Computed values

When a tetragonal NbP(001)/hexagonal PtSn(10-10) stack is calculated with r2SCAN+rVV10, the minimum atom–atom distance between film and substrate is 2.74 Å.

When a cubic LaZn(100)/cubic NaH(100) stack, lattice match 2 is calculated with r2SCAN+rVV10, the minimum atom–atom distance between film and substrate is 1.80 Å and the interface dipole is 2.62 eV.

When Pm-3m PdCu3(100) on R-3m NaYS2(10-14) is calculated with r2SCAN+rVV10, the minimum atom–atom distance between film and substrate is 2.45 Å and the interface dipole is 1.56 eV.

We ran r2SCAN+rVV10 on a cubic MgAl2O4(100)/orthorhombic FeSe2(101) stack and found that its minimum atom–atom distance between film and substrate is 2.00 Å.